DFT-r2SCAN predicts that La4CaSi3O13 [P63] (absolute temperature 300 K) has an upper cut-off frequency enclosing 50% of the integrated spectral thermal conductivity κ(ω) for 100 nm grains of 54 cm⁻¹ and an upper cut-off frequency enclosing 90% of the integrated spectral thermal conductivity κ(ω) for 100 nm grains of 193 cm⁻¹. DFT-r2SCAN gives LaMg2H7 [P41212] (at 300 K) an upper cut-off frequency enclosing 50% of the integrated spectral thermal conductivity κ(ω) for 100 nm grains of 74 cm⁻¹ and an upper cut-off frequency enclosing 90% of the integrated spectral thermal conductivity κ(ω) for 100 nm grains of 201 cm⁻¹.